According to r²SCAN, SnSi$_{7}$C$_{3}$Ge$_{5}$ in R3m has a unit cell volume (hexagonal axes) of 851.9 Å³ and a number of formula units Z of 3.
At the GGA-PBEsol level, C15 MgZn$_{2}$ shows a cell volume of 381.8 Å³ and a number of formula units Z of 8.
At the r2SCAN+rVV10 level, Pd2S in I41/a shows a conventional cell volume of 744.5 Å³ and a number of atoms in the cell of 48.
According to r2SCAN+D4, K$_{3}$Ag$_{3}$As$_{2}$ in R$\bar{3}$m has a volume of the unit cell (hexagonal axes) of 651.8 Å³ and a number of formula units Z of 3.
According to GGA-PBEsol, In5AlN4Sb2 in Pmm2 has a volume of the conventional unit cell of 232.0 Å³ and a number of formula units Z of 1.
At the r2SCAN+U level, CrTiVO$_{6}$ in P4$_{2}$nm shows a cell volume (18 atoms) of 180.0 Å³.
According to CHGNet 0.3.0 (machine-learned potential), ordered Sn$_{0.5}$Ge$_{0.5}$O$_{2}$ in Cmmm has a cell volume of 134.0 Å³ and a number of atoms in the cell of 12.
According to r2SCAN+U, NaFe$_{2}$O$_{3}$ in P2$_{1}$/m has a cell volume (12 atoms) of 127.0 Å³.
At the r²SCAN level, TlMn$_{2}$ScSe$_{4}$ in P$\bar{3}$m1 shows a volume of the unit cell of 205.8 Å³, a number of atoms in the cell of 8 and a volume per atom of 25.73 Å³.
According to vdW-DF3-opt1, MoCu in R$\bar{3}$m has a cell volume V (hexagonal axes, 6 atoms) of 82.15 Å³ and a volume per atom of 13.69 Å³.
At the PET-MAD-S 1.6+D3(BJ) (machine-learned potential) level, Na2ZrMoO6 in R3 shows a cell volume V (hexagonal axes) of 357.9 Å³ and a number of atoms in the cell of 30.
According to GGA-PBEsol, TiV5 in P-3m1 has a unit-cell volume of 80.89 Å³ and a number of atoms in the cell of 6.